Simulation summary

Interstitial H in CaGe2O5 (space group P-1) was studied in r2SCAN, against HSE06's band edges, where its donor level below the CBM equals 0.45 eV, its acceptor ionization energy ΔEA from the valence band edge equals 4.17 eV, its energy separation between the deepest defect level and the nearest band edge equals 0.45 eV and its formation energy of interstitial H⁺ with the Fermi level at the valence band maximum (H2 gas reference) equals -2.04 eV. A Li interstitial in Ca6Si2O (space group P21/c) was studied in r2SCAN, against HSE06's band edges, where its donor level below the CBM equals 0.09 eV, its acceptor ionization energy ΔEA from the valence band edge equals 0.75 eV and its energy separation between the deepest defect level and the nearest band edge equals 0.09 eV. Within r2SCAN, against HSE06's band edges, interstitial K in NdAlO3 (space group I4/mcm) (remark: 4f levels left out) is found to have a donor level below the CBM of 0.42 eV and an energy separation between the deepest defect level and the nearest band edge of 0.42 eV. Interstitial H in Nd2Be2O5 (space group C2/c) was studied in r2SCAN, against HSE06's band edges (remark: 4f levels left out), where its donor level below the CBM equals 1.91 eV, its acceptor ionization energy ΔEA from the valence band edge equals 3.74 eV, its energy separation between the deepest defect level and the nearest band edge equals 1.91 eV and its formation energy of interstitial H⁺ with the Fermi level at the valence band maximum (H2 gas reference) equals -2.15 eV. Interstitial F in Zn4SeS3 (space group R3m) was studied in r2SCAN, against HSE06's band edges, where its donor level below the CBM equals 2.49 eV, its acceptor ionization energy ΔEA from the valence band edge equals 0.23 eV and its energy separation between the deepest defect level and the nearest band edge equals 0.23 eV. Within r2SCAN, against HSE06's band edges, F on O's site in Al2Si2O7 (space group P-1) is found to have a donor level below the CBM of 1.61 eV, an acceptor ionization energy ΔEA from the valence band edge of 5.41 eV and a F defect level depth (deepest level) of 1.61 eV. A substitutional Li impurity at the Cd site in cadmium zinc sulfide Cd2ZnS3 (space group Imm2) was studied in r2SCAN, against HSE06's band edges, where its donor level below the CBM equals 2.09 eV, its acceptor ionization energy ΔEA from the valence band edge equals 0.27 eV and its energy separation between the deepest defect level and the nearest band edge equals 0.27 eV. Within r2SCAN, against HSE06's band edges, interstitial Ru in BiNbO4 (space group P-1) is found to have a donor level below the CBM of 1.39 eV and an energy separation between the deepest defect level and the nearest band edge of 1.52 eV. Within r2SCAN, against HSE06's band edges, Sc on Ti's site in BaTi5O11 (space group P21/c) is found to have a donor level below the CBM of 3.12 eV, an acceptor ionization energy ΔEA from the valence band edge of 1.17 eV and an energy separation between the deepest defect level and the nearest band edge of 1.17 eV. Within r2SCAN, against HSE06's band edges, Ni on Cu's site in NaLi5Cu4Be5Sn4SiS20 (space group I-4) is found to have a donor level below the CBM of 1.82 eV, an acceptor ionization energy ΔEA from the valence band edge of 2.43 eV, an energy separation between the deepest defect level and the nearest band edge of 0.98 eV, a defect-related photoluminescence (PL) peak energy of 1.55 eV and a classical capture barrier of 2.21 eV. A Cl interstitial in dolomite-type SrSn(BO3)2 was studied in r2SCAN, against HSE06's band edges, where its donor level below the CBM equals 3.51 eV, its energy separation between the deepest defect level and the nearest band edge equals 2.26 eV and its acceptor ionization energy ΔEA from the valence band edge equals 2.26 eV. A substitutional F impurity at the S site in 2H-tungsten disulfide was studied in r2SCAN+rVV10, against HSE06's band edges, where its donor level below the CBM equals 0.81 eV, its acceptor ionization energy ΔEA from the valence band edge equals 1.32 eV and its energy separation between the deepest defect level and the nearest band edge equals 0.76 eV. Within r2SCAN, against HSE06's band edges, Ta on W's site in WO3 (space group Pbcm) is found to have a donor level below the CBM of 1.90 eV, an acceptor ionization energy ΔEA from the valence band edge of 1.00 eV, an energy separation between the deepest defect level and the nearest band edge of 1.00 eV, a defect-related photoluminescence (PL) peak energy of 1.46 eV and a classical capture barrier of 0.65 eV. Within r2SCAN, against HSE06's band edges, interstitial O in SnGe2O6 (space group C2/c) is found to have a donor level below the CBM of 2.41 eV, an acceptor ionization energy ΔEA from the valence band edge of 2.85 eV and an energy separation between the deepest defect level and the nearest band edge of 1.81 eV. A F interstitial in K2NiF4-type Ba2ZrO4 was studied in r2SCAN, against HSE06's band edges, where its donor level below the CBM equals 3.53 eV, its acceptor ionization energy ΔEA from the valence band edge equals 1.07 eV and its energy separation between the deepest defect level and the nearest band edge equals 1.07 eV. A substitutional Cr impurity at the Ti site in TiNF (titanium nitride fluoride) (space group Pmmn) was studied in r2SCAN+rVV10, against HSE06's band edges, where its donor level below the CBM equals 1.48 eV, its acceptor ionization energy ΔEA from the valence band edge equals 0.25 eV and its energy separation between the deepest defect level and the nearest band edge equals 0.25 eV.